DFT results

CaSc3 [P-6m2] was studied in PET-OMAD-S (machine-learned potential), where its lowest optical phonon frequency at Γ (imaginary shown as negative) equals 65.72 1/cm.